Simulation summary

When Fe2NiSi (I4/mmm) is calculated with DFT-r2SCAN, the field gradient Vzz (Si) is -0.82 ×10²¹ V/m² and the field gradient's asymmetry (Si) is 0.00.